With r2SCAN+U shifted to the HSE06 gap, we obtain for monoclinic Y<sub>2</sub>NiMnO<sub>6</sub> (yttrium nickel manganite) (C2/m) a RI (long-wavelength limit) of 2.31, an electronic contribution to the dielectric constant of 5.34, a refractive index n (λ = 589 nm) of 2.45, a Δn(λ → ∞) of 0.045, a birefringence at 589 nm of 0.047 and an Abbe coefficient of 11. With r2SCAN shifted to the HSE06 gap, we obtain for triclinic PdNa<sub>6</sub>F<sub>12</sub> (P-1) a RI (long-wavelength limit) of 1.70, an electronic contribution to the dielectric constant of 2.88, a refractive index n (λ = 589 nm) of 2.31, a Δn(λ → ∞) of 0.512, a birefringence at 589 nm of 1.786 and an E<sub>onset</sub> (direct absorption, α = 1/μm) of 2.17 eV.